Calculations on Sn2O (P-3m1, trigonal) with CHGNet 0.3.0 (machine-learned potential) yield a volume of the unit cell (3 atoms) of 63.57 Å³ and a volume per atom of 21.19 Å³. With r2SCAN, we obtain for Co3RhSi2 (R-3m) a volume of the unit cell (hexagonal axes, Z = 12) of 834.5 Å³. With LDA, we obtain for NaBrF (I4/mmm) a volume of the unit cell (Z = 4) of 213.2 Å³ and a volume per atom of 17.76 Å³. Calculations on SiGeO4 (C222_1, orthorhombic) with PBEsol yield a volume of the unit cell of 351.4 Å³ and a number of formula units Z of 4.